Calculated properties

Crystal  Space group  Functional  net magnetic moment μ [μB per atom]
Ag3NpF8  I4/mmm  r2SCAN meta-GGA  0.17